DFT results

According to r2SCAN+rVV10, B20 RhGe in P213 (remark: doubtful: it includes the strain energy of another functional's geometry) has an energy relative to the Pnma structure of 62.79 meV/atom.